ZnTe (P63/mmc) by rSCAN => conventional cell volume (4 atoms) 94.82 Å³